r2SCAN gives Ta2MoGa in P4/mmm a free-carrier plasma energy without interband screening of 4.36 eV, a minimum unscreened ħω_p over polarizations of 3.91 eV, a lowest plasmon energy of 21.21 eV, a solar-weighted absorptance of an optically thick sample of 42 %, a visible transmittance T_vis at a film thickness of 10 nm of 17 % and an energy width ΔE of the hyperbolic window of 0.00 eV.
r2SCAN gives YIr2Al10 in Cmcm a free-carrier plasma energy without interband screening of 2.73 eV, a minimum unscreened ħω_p over polarizations of 2.36 eV, a lowest plasmon energy of 17.39 eV, a solar-weighted absorptance of an optically thick sample of 40 %, a visible transmittance T_vis at a film thickness of 10 nm of 14 % and an energy width ΔE of the hyperbolic window of 0.00 eV.
r2SCAN predicts that SrCaMgAg in F-43m has a free-carrier plasma energy without interband screening of 5.08 eV, a lowest plasmon energy of 9.48 eV, a plasmonic figure of merit −ε′/ε″ at 633 nm of 0.44, a solar-weighted absorptance of an optically thick sample of 32 %, a visible transmittance T_vis at a film thickness of 10 nm of 47 % and an average interband dielectric loss factor ε″ over the 800–2500 nm band of 8.0.
r2SCAN predicts that NiRhZn6 in Fmmm has a free-carrier plasma energy without interband screening of 6.31 eV, a minimum unscreened ħω_p over polarizations of 5.58 eV, a lowest plasmon energy of 14.40 eV, a plasmonic figure of merit −ε′/ε″ at 633 nm of 0.64, a solar-weighted absorptance of an optically thick sample of 30 % and a visible transmittance T_vis at a film thickness of 10 nm of 30 %.
r2SCAN gives Sc3Ni4Sn2Si2 in Immm a free-carrier plasma energy without interband screening of 2.67 eV, a minimum unscreened ħω_p over polarizations of 2.24 eV, a lowest plasmon energy of 16.56 eV, a solar-weighted absorptance of an optically thick sample of 49 %, a visible transmittance T_vis at a film thickness of 10 nm of 21 % and an energy width ΔE of the hyperbolic window of 0.00 eV.
r2SCAN gives Ca2Au4Ga3Ge in P-4m2 a free-carrier plasma energy without interband screening of 5.18 eV, a minimum unscreened ħω_p over polarizations of 2.74 eV, a lowest plasmon energy of 11.92 eV, a plasmonic figure of merit −ε′/ε″ at 633 nm of 0.96, a solar-weighted absorptance of an optically thick sample of 29 % and a visible transmittance T_vis at a film thickness of 10 nm of 32 %.
r2SCAN gives V4Mo3Pt in P4/mmm a free-carrier plasma energy without interband screening of 3.64 eV, a minimum unscreened ħω_p over polarizations of 3.55 eV, a lowest plasmon energy of 11.33 eV, a plasmonic figure of merit −ε′/ε″ at 633 nm of 0.23, a solar-weighted absorptance of an optically thick sample of 33 % and a visible transmittance T_vis at a film thickness of 10 nm of 14 %.
r2SCAN gives Pd8AgAl2 in Immm a free-carrier plasma energy without interband screening of 4.25 eV, a minimum unscreened ħω_p over polarizations of 4.19 eV, a plasmonic figure of merit −ε′/ε″ at 633 nm of 0.37, a solar-weighted absorptance of an optically thick sample of 35 %, a visible transmittance T_vis at a film thickness of 10 nm of 24 % and an energy width ΔE of the hyperbolic window of 0.00 eV.
r2SCAN gives HfIrAl2 in Cmcm a free-carrier plasma energy without interband screening of 4.25 eV, a minimum unscreened ħω_p over polarizations of 2.94 eV, a lowest plasmon energy of 19.00 eV, a plasmonic figure of merit −ε′/ε″ at 633 nm of 0.08, a solar-weighted absorptance of an optically thick sample of 43 % and a visible transmittance T_vis at a film thickness of 10 nm of 25 %.
r2SCAN predicts that Ni2SbTe in Pbcm has a free-carrier plasma energy without interband screening of 4.38 eV, a minimum unscreened ħω_p over polarizations of 4.13 eV, a lowest plasmon energy of 17.97 eV, a plasmonic figure of merit −ε′/ε″ at 633 nm of 0.77, a solar-weighted absorptance of an optically thick sample of 33 % and a visible transmittance T_vis at a film thickness of 10 nm of 36 %.
r2SCAN gives Sc2AgAl8 in P4/mmm a free-carrier plasma energy without interband screening of 4.52 eV, a minimum unscreened ħω_p over polarizations of 3.21 eV, a lowest plasmon energy of 15.21 eV, a solar-weighted absorptance of an optically thick sample of 39 %, a visible transmittance T_vis at a film thickness of 10 nm of 13 % and an energy width ΔE of the hyperbolic window of 0.00 eV.
r2SCAN gives Sr2Au3 in Cmcm a free-carrier plasma energy without interband screening of 3.99 eV, a minimum unscreened ħω_p over polarizations of 3.54 eV, a lowest plasmon energy of 7.65 eV, a plasmonic figure of merit −ε′/ε″ at 633 nm of 0.35, a solar-weighted absorptance of an optically thick sample of 47 % and a visible transmittance T_vis at a film thickness of 10 nm of 46 %.
r2SCAN+rVV10 gives ScZrSb2 in R-3m a free-carrier plasma energy without interband screening of 4.17 eV, a minimum unscreened ħω_p over polarizations of 3.79 eV, a lowest plasmon energy of 16.28 eV, a solar-weighted absorptance of an optically thick sample of 54 %, a visible transmittance T_vis at a film thickness of 10 nm of 33 % and an energy width ΔE of the hyperbolic window of 0.00 eV.
r2SCAN gives breithauptite (nickel antimonide) in P63/mmc a free-carrier plasma energy without interband screening of 6.43 eV, a minimum unscreened ħω_p over polarizations of 6.14 eV, a lowest plasmon energy of 17.32 eV, a plasmonic figure of merit −ε′/ε″ at 633 nm of 0.41, a solar-weighted absorptance of an optically thick sample of 37 % and a visible transmittance T_vis at a film thickness of 10 nm of 33 %.
r2SCAN+rVV10 gives LaIn4SnS8 in R3m a free-carrier plasma energy without interband screening of 1.98 eV, a minimum unscreened ħω_p over polarizations of 1.54 eV, a lowest plasmon energy of 15.11 eV, an interband transition threshold of 0.77 eV, a solar-weighted absorptance of an optically thick sample of 77 % and a visible transmittance T_vis at a film thickness of 10 nm of 67 %.
r2SCAN+rVV10 predicts that Po2Se3 in C2/m has a free-carrier plasma energy without interband screening of 4.04 eV, a minimum unscreened ħω_p over polarizations of 1.18 eV, a lowest plasmon energy of 6.84 eV, a plasmonic figure of merit −ε′/ε″ at 633 nm of 0.14, a solar-weighted absorptance of an optically thick sample of 34 % and a visible transmittance T_vis at a film thickness of 10 nm of 10 %.
r2SCAN predicts that WH (tungsten monohydride) in P63/mmc has a free-carrier plasma energy without interband screening of 5.11 eV, a minimum unscreened ħω_p over polarizations of 3.64 eV, a solar-weighted absorptance of an optically thick sample of 46 %, a visible transmittance T_vis at a film thickness of 10 nm of 23 %, an energy width ΔE of the hyperbolic window of 0.00 eV and an average interband dielectric loss factor ε″ over the 800–2500 nm band of 24.
r2SCAN gives Y4PtAg3 in Pmm2 a free-carrier plasma energy without interband screening of 3.57 eV, a minimum unscreened ħω_p over polarizations of 2.76 eV, a lowest plasmon energy of 11.67 eV, a plasmonic figure of merit −ε′/ε″ at 633 nm of 0.88, a solar-weighted absorptance of an optically thick sample of 38 % and a visible transmittance T_vis at a film thickness of 10 nm of 43 %.
r2SCAN gives Ag6Ga8Sn in R-3 a free-carrier plasma energy without interband screening of 5.67 eV, a minimum unscreened ħω_p over polarizations of 4.12 eV, a lowest plasmon energy of 11.73 eV, a plasmonic figure of merit −ε′/ε″ at 633 nm of 1.3, a solar-weighted absorptance of an optically thick sample of 19 % and a visible transmittance T_vis at a film thickness of 10 nm of 16 %.
r2SCAN gives Sr4Cu3In in Pmm2 a free-carrier plasma energy without interband screening of 3.32 eV, a minimum unscreened ħω_p over polarizations of 2.32 eV, a lowest plasmon energy of 9.64 eV, a plasmonic figure of merit −ε′/ε″ at 633 nm of 0.94, a solar-weighted absorptance of an optically thick sample of 35 % and a visible transmittance T_vis at a film thickness of 10 nm of 49 %.
r2SCAN predicts that Hf6PdGa2 in P-62m has a free-carrier plasma energy without interband screening of 3.81 eV, a minimum unscreened ħω_p over polarizations of 1.94 eV, a lowest plasmon energy of 16.14 eV, a solar-weighted absorptance of an optically thick sample of 44 %, a visible transmittance T_vis at a film thickness of 10 nm of 21 % and an energy width ΔE of the hyperbolic window of 0.00 eV.
r2SCAN predicts that HfZrPtCu in Amm2 has a free-carrier plasma energy without interband screening of 3.29 eV, a minimum unscreened ħω_p over polarizations of 2.65 eV, a lowest plasmon energy of 14.51 eV, a plasmonic figure of merit −ε′/ε″ at 633 nm of 0.23, a solar-weighted absorptance of an optically thick sample of 42 % and a visible transmittance T_vis at a film thickness of 10 nm of 28 %.
r2SCAN gives K3Na2AlF9 in P-3m1 a free-carrier plasma energy without interband screening of 0.70 eV, a minimum unscreened ħω_p over polarizations of 0.02 eV, a lowest plasmon energy of 1.30 eV, an energy width of the transparent range above the plasmon of 10.11 eV, a solar-weighted absorptance of an optically thick sample of 88 % and a visible transmittance T_vis at a film thickness of 10 nm of 100 %.
r2SCAN gives Co2CrGa in P4/mmm a free-carrier plasma energy without interband screening of 3.67 eV, a minimum unscreened ħω_p over polarizations of 3.61 eV, a lowest plasmon energy of 16.22 eV, a solar-weighted absorptance of an optically thick sample of 45 %, a visible transmittance T_vis at a film thickness of 10 nm of 15 % and an energy width ΔE of the hyperbolic window of 0.00 eV.
r2SCAN gives La2RuIn8 in P4/mmm a free-carrier plasma energy without interband screening of 4.08 eV, a minimum unscreened ħω_p over polarizations of 3.06 eV, a lowest plasmon energy of 12.07 eV, a plasmonic figure of merit −ε′/ε″ at 633 nm of 0.37, a solar-weighted absorptance of an optically thick sample of 36 % and a visible transmittance T_vis at a film thickness of 10 nm of 21 %.
r2SCAN gives CuAuO2 in C2/m a free-carrier plasma energy without interband screening of 2.97 eV, a minimum unscreened ħω_p over polarizations of 1.14 eV, a lowest plasmon energy of 7.50 eV, a plasmonic figure of merit −ε′/ε″ at 633 nm of 0.04, a solar-weighted absorptance of an optically thick sample of 58 % and a visible transmittance T_vis at a film thickness of 10 nm of 51 %.
r2SCAN predicts that ZnSc5Se4 in I4/m has a free-carrier plasma energy without interband screening of 2.63 eV, a minimum unscreened ħω_p over polarizations of 2.54 eV, a lowest plasmon energy of 11.33 eV, a plasmonic figure of merit −ε′/ε″ at 633 nm of 0.14, a solar-weighted absorptance of an optically thick sample of 51 % and a visible transmittance T_vis at a film thickness of 10 nm of 44 %.
r2SCAN predicts that Ba2IrAuZn6 in Fm-3m has a free-carrier plasma energy without interband screening of 2.28 eV, a lowest plasmon energy of 10.70 eV, a solar-weighted absorptance of an optically thick sample of 58 %, a visible transmittance T_vis at a film thickness of 10 nm of 28 % and an average interband dielectric loss factor ε″ over the 800–2500 nm band of 10.
r2SCAN predicts that SrRhAg in Imma has a free-carrier plasma energy without interband screening of 3.30 eV, a minimum unscreened ħω_p over polarizations of 2.75 eV, a lowest plasmon energy of 21.36 eV, a plasmonic figure of merit −ε′/ε″ at 633 nm of 0.06, a solar-weighted absorptance of an optically thick sample of 42 % and a visible transmittance T_vis at a film thickness of 10 nm of 26 %.
r2SCAN predicts that Pd4AgSe in P21/m has a free-carrier plasma energy without interband screening of 3.06 eV, a minimum unscreened ħω_p over polarizations of 2.27 eV, a plasmonic figure of merit −ε′/ε″ at 633 nm of 0.28, a solar-weighted absorptance of an optically thick sample of 39 %, a visible transmittance T_vis at a film thickness of 10 nm of 25 % and an energy width ΔE of the hyperbolic window of 0.00 eV.
r2SCAN gives Sc4Pt2AuZn in R-3m a free-carrier plasma energy without interband screening of 4.52 eV, a minimum unscreened ħω_p over polarizations of 4.16 eV, a lowest plasmon energy of 12.56 eV, a plasmonic figure of merit −ε′/ε″ at 633 nm of 0.61, a solar-weighted absorptance of an optically thick sample of 40 % and a visible transmittance T_vis at a film thickness of 10 nm of 57 %.
r2SCAN gives Chevrel phase HoMo6Se8 a free-carrier plasma energy without interband screening of 1.26 eV, a minimum unscreened ħω_p over polarizations of 0.83 eV, a lowest plasmon energy of 21.21 eV, a solar-weighted absorptance of an optically thick sample of 60 %, a visible transmittance T_vis at a film thickness of 10 nm of 27 % and an energy width ΔE of the hyperbolic window of 0.00 eV.